DFT results

Task: estimate the DFT-HSE06 result for interstitial H in OsTe2 in Pnnm (remark: further charges may be stable).
Answer: transition level above valence band (+1/-1) 1.11 eV and transition level below conduction band (+1/-1) 0.02 eV